[HISS+SOC] Ta₅Sb (P6̄2m, no. 189) (remark: doubtful: it includes the strain energy of another functional's geometry): relative energy E_rel (reference: P2/m structure) = 274.0 meV atom⁻¹